* GaBi12O20 in I23: r²SCAN reflectance at 450 nm 20 %, reflectance at 550 nm 18 %, reflectance at 633 nm 16 %, reflectance at 650 nm 16 %
* Nb2AuS6 in C2/m: r2SCAN+rVV10 reflectance at 450 nm 36 %, reflectance at 550 nm 34 %, reflectance at 633 nm 32 %, reflectance at 650 nm 32 %
* CoHfAs2 in P4/nmm: r²SCAN reflectance at 450 nm 54 %, reflectance at 550 nm 55 %, reflectance at 633 nm 59 %, reflectance at 650 nm 60 %
* Ir3RuO8 in Immm: r²SCAN reflectance at 450 nm 16 %, reflectance at 550 nm 17 %, reflectance at 633 nm 35 %, reflectance at 650 nm 38 %
* ThRu2 in Fd-3m: r²SCAN reflectance at 450 nm 58 %, reflectance at 550 nm 59 %, reflectance at 633 nm 60 %, reflectance at 650 nm 60 %
* InCa in Pm-3m: r²SCAN reflectance at 450 nm 58 %, reflectance at 550 nm 58 %, reflectance at 633 nm 70 %, reflectance at 650 nm 70 %
* InTa4C2As in P-6m2: r²SCAN reflectance at 450 nm 48 %, reflectance at 550 nm 48 %, reflectance at 633 nm 47 %, reflectance at 650 nm 48 %
* NbBi2CaO8 in Cmmm: r²SCAN reflectance at 450 nm 23 %, reflectance at 550 nm 20 %, reflectance at 633 nm 16 %, reflectance at 650 nm 15 %
* Nb2NiSeS4 in Cmcm: r2SCAN+rVV10 reflectance at 450 nm 38 %, reflectance at 550 nm 38 %, reflectance at 633 nm 43 %, reflectance at 650 nm 43 %
* Al3ScY2 in P4/mmm: r²SCAN reflectance at 450 nm 57 %, reflectance at 550 nm 62 %, reflectance at 633 nm 60 %, reflectance at 650 nm 60 %
* Rh3ErSi2 in Imma: r²SCAN reflectance at 450 nm 44 %, reflectance at 550 nm 54 %, reflectance at 633 nm 52 %, reflectance at 650 nm 52 %
* GaMg3Sr2 in R-3m: r²SCAN reflectance at 450 nm 53 %, reflectance at 550 nm 69 %, reflectance at 633 nm 72 %, reflectance at 650 nm 71 %
* InAu2Mg in Pmmn: r²SCAN reflectance at 450 nm 79 %, reflectance at 550 nm 80 %, reflectance at 633 nm 78 %, reflectance at 650 nm 78 %
* PtIr3Zr2Si4 in P-4m2: r²SCAN reflectance at 450 nm 48 %, reflectance at 550 nm 47 %, reflectance at 633 nm 52 %, reflectance at 650 nm 53 %
* Ir3Rh4Mg in C2/m: r²SCAN reflectance at 450 nm 72 %, reflectance at 550 nm 77 %, reflectance at 633 nm 78 %, reflectance at 650 nm 78 %
* Ir2CrW in I4/mmm: r²SCAN reflectance at 450 nm 59 %, reflectance at 550 nm 58 %, reflectance at 633 nm 58 %, reflectance at 650 nm 58 %
* SnAlRu2 in Fm-3m: r²SCAN reflectance at 450 nm 44 %, reflectance at 550 nm 41 %, reflectance at 633 nm 36 %, reflectance at 650 nm 34 %
* AgPd3K2 in R-3m: r²SCAN reflectance at 450 nm 48 %, reflectance at 550 nm 51 %, reflectance at 633 nm 54 %, reflectance at 650 nm 55 %
* SnLa3 in Pm-3m: r²SCAN reflectance at 450 nm 52 %, reflectance at 550 nm 59 %, reflectance at 633 nm 62 %, reflectance at 650 nm 62 %
* Sc4PdZn2In in R-3m: r²SCAN reflectance at 450 nm 43 %, reflectance at 550 nm 45 %, reflectance at 633 nm 48 %, reflectance at 650 nm 47 %
* Sc2Pd2In in Immm: r²SCAN reflectance at 450 nm 42 %, reflectance at 550 nm 45 %, reflectance at 633 nm 50 %, reflectance at 650 nm 51 %
* V2TiC3 in C2/m: r²SCAN reflectance at 450 nm 53 %, reflectance at 550 nm 49 %, reflectance at 633 nm 46 %, reflectance at 650 nm 45 %
* ThPa2O6 in P-3m1: r²SCAN reflectance at 450 nm 9 %, reflectance at 550 nm 5 %, reflectance at 633 nm 10 %, reflectance at 650 nm 11 %
* Al8Mg in I4/mmm: r²SCAN reflectance at 450 nm 90 %, reflectance at 550 nm 89 %, reflectance at 633 nm 88 %, reflectance at 650 nm 87 %
* SnCo2La2Si in P4mm: r²SCAN reflectance at 450 nm 43 %, reflectance at 550 nm 43 %, reflectance at 633 nm 43 %, reflectance at 650 nm 44 %
* In5RhNd in P4/mmm: r²SCAN reflectance at 450 nm 58 %, reflectance at 550 nm 60 %, reflectance at 633 nm 58 %, reflectance at 650 nm 58 %
* LuB2C in Pbam: r²SCAN reflectance at 450 nm 29 %, reflectance at 550 nm 35 %, reflectance at 633 nm 44 %, reflectance at 650 nm 46 %
* Ga4Au3MgCa2 in P-4m2: r²SCAN reflectance at 450 nm 49 %, reflectance at 550 nm 67 %, reflectance at 633 nm 65 %, reflectance at 650 nm 65 %
* NbPdS2 in P63/mmc: r²SCAN reflectance at 450 nm 31 %, reflectance at 550 nm 33 %, reflectance at 633 nm 37 %, reflectance at 650 nm 38 %
* Zn11Ba in I4_1/amd: r²SCAN reflectance at 450 nm 73 %, reflectance at 550 nm 74 %, reflectance at 633 nm 75 %, reflectance at 650 nm 74 %
* beta-PtZr: r²SCAN reflectance at 450 nm 19 %, reflectance at 550 nm 62 %, reflectance at 633 nm 72 %, reflectance at 650 nm 73 %
* AlPt5Ge in P4/mmm: r²SCAN reflectance at 450 nm 66 %, reflectance at 550 nm 60 %, reflectance at 633 nm 63 %, reflectance at 650 nm 64 %